First-principles data

Within r²SCAN+rVV10, RbCaSbBr6 (P312) is found to have a VB1–VB2 splitting of 0.79 eV.
Within r²SCAN+rVV10, LuNa<sub>3</sub>Cl<sub>6</sub> (#148) is found to have a VB1–VB2 splitting of 0.00 eV.
Within r²SCAN+rVV10, Ca8AuAs5 (I-4) is found to have a VB1–VB2 splitting of 0.00 eV.
Li2SeI6 (R-3) was studied in r²SCAN+rVV10, where its VB1–VB2 splitting equals 0.01 eV.
Ga<sub>4</sub>In<sub>2</sub>O<sub>9</sub> (#165) was studied in r2SCAN, where its VB1–VB2 splitting equals 0.00 eV.
Within r2SCAN, BeAgAsO<sub>4</sub> (#82) is found to have a VB1–VB2 splitting of 0.64 eV.
Within r2SCAN, NaGaP (C2/m) is found to have a VB1–VB2 splitting of 0.82 eV.
CH<sub>5</sub>NaO<sub>6</sub>P<sub>2</sub> (#14) was studied in r²SCAN+rVV10, where its VB1–VB2 splitting equals 0.00 eV.